DFT results

[SevenNet-l3i5 (machine-learned potential)] Pt₃CoZr₄Si₄ (space group Pm): cell volume V = 194.5 Å³, number of atoms in the cell = 12